InGa3P3Sb [P3m1], +1.6% biaxial strain in the (11-20) plane, other dimensions held by r²SCAN → minimum optical phonon frequency ω_min at the Γ point (imaginary modes negative) 46.32 cm⁻¹
gallium niobate (GaNbO4) [C2/m, #12] by GGA-PBEsol → minimum optical phonon frequency ω_min at the Γ point (imaginary modes negative) 106.7 cm⁻¹, lattice thermal conductivity at room temperature, averaged over x, y and z 8.554 W/mK, mean phonon thermal conductivity κph at room temperature, excluding phonon-isotope scattering 8.569 W/mK
Zn2Si [Fm-3m] by HSE → minimum optical phonon frequency ω_min at the Γ point (imaginary modes negative) 137.6 cm⁻¹
NiMo5 [Cmmm, #65] by GGA-PBEsol → minimum optical phonon frequency ω_min at the Γ point (imaginary modes negative) 84.70 cm⁻¹
AgPCO [P2_1/m, #11] by rVV10 → minimum optical phonon frequency ω_min at the Γ point (imaginary modes negative) 16.86 cm⁻¹
CsRbH2 [R3m] by PBEsol+D4 → minimum optical phonon frequency ω_min at the Γ point (imaginary modes negative) 45.78 cm⁻¹, average high-frequency dielectric constant 3.258, polarization-averaged long-wavelength refractive index 1.805, extraordinary minus ordinary refractive index 0.037
In3Ga3P4Sb2 [P3m1, #156], in the In3Ga3As4Sb2 lattice by PET-MAD-S 1.6 (machine-learned potential) → minimum optical phonon frequency ω_min at the Γ point (imaginary modes negative) 30.22 cm⁻¹
Sc3CoAl3Sn2 [P-62m, #189] by GGA-PBEsol → minimum optical phonon frequency ω_min at the Γ point (imaginary modes negative) 122.7 cm⁻¹, phonon contribution to the basal-plane electrical resistivity at room temperature 25.07 μΩ·cm, e-ph resistivity at room temperature (I ∥ c) 30.49 μΩ·cm, λep 0.194, electron MFP at room temperature 9.743 nm
MoZrCrRu [P4mm, #99] by r²SCAN → minimum optical phonon frequency ω_min at the Γ point (imaginary modes negative) 107.3 cm⁻¹
ScCd3AlO6 [R3m, #160], at 4 gigapascals by MACE-MPA-0 (machine-learned potential) → minimum optical phonon frequency ω_min at the Γ point (imaginary modes negative) 18.25 cm⁻¹
copper germanium telluride (Cu2GeTe3) [Imm2, #44], +1% isotropic strain within the (010) plane by GGA-PBEsol → minimum optical phonon frequency ω_min at the Γ point (imaginary modes negative) 47.45 cm⁻¹
V3N [P6_322, #182] by GGA-PBEsol → minimum optical phonon frequency ω_min at the Γ point (imaginary modes negative) 108.3 cm⁻¹
InAl2NAs2 [P3m1, #156] by DFT-LDA → minimum optical phonon frequency ω_min at the Γ point (imaginary modes negative) 53.61 cm⁻¹
Nb4Ir4Ga2BiSb [I-4, #82] by r²SCAN → minimum optical phonon frequency ω_min at the Γ point (imaginary modes negative) 91.26 cm⁻¹
MgLa2SnO6 [R-3, #148] by optPBE-vdW → minimum optical phonon frequency ω_min at the Γ point (imaginary modes negative) -29.43 cm⁻¹
ordered Cd0.25Zn0.75Se [R3m, #160], +2.4% isotropic strain within the (11-20) plane by HSE → minimum optical phonon frequency ω_min at the Γ point (imaginary modes negative) 36.95 cm⁻¹
Ti3Zn2Ga [P4/mmm, #123], -1.5% isotropic strain within the (001) plane by HSE → minimum optical phonon frequency ω_min at the Γ point (imaginary modes negative) 104.2 cm⁻¹
CaAg2Ge [R-3m] by HSE → minimum optical phonon frequency ω_min at the Γ point (imaginary modes negative) -49.53 cm⁻¹
BaPbSSe [R3m, #160] by r²SCAN → minimum optical phonon frequency ω_min at the Γ point (imaginary modes negative) 38.60 cm⁻¹
Ni3Pt2Ga [Cmmm, #65] by PET-OMat-S (machine-learned potential) → minimum optical phonon frequency ω_min at the Γ point (imaginary modes negative) 110.1 cm⁻¹
KBe2BO3F2 [R32] by GGA-PBEsol → minimum optical phonon frequency ω_min at the Γ point (imaginary modes negative) 77.45 cm⁻¹, lattice thermal conductivity at room temperature, averaged over x, y and z 2.945 W/mK, in-plane (⊥ c) lattice thermal conductivity at room temperature 4.004 W/mK, κL,c(300 K) 0.825 W/mK, mean phonon thermal conductivity κph at room temperature, excluding phonon-isotope scattering 2.966 W/mK [experiment: thermal conductivity = 2.5 W/(m K) (single crystal)]
BeCu2BrCl3 [Cm, #8], -2.4% isotropic strain within the (010) plane by GGA-PBEsol → minimum optical phonon frequency ω_min at the Γ point (imaginary modes negative) 55.29 cm⁻¹
LaSc2Ga3 [P4/mmm, #123], +1.6% isotropic strain within the (001) plane by HSE → minimum optical phonon frequency ω_min at the Γ point (imaginary modes negative) 74.20 cm⁻¹
AlB2N3 [Cmc2_1, #36], +2% isotropic strain within the (001) plane by r²SCAN → minimum optical phonon frequency ω_min at the Γ point (imaginary modes negative) 220.8 cm⁻¹, lattice thermal conductivity at room temperature, averaged over x, y and z 78.55 W/mK, mean phonon thermal conductivity κph at room temperature, excluding phonon-isotope scattering 81.56 W/mK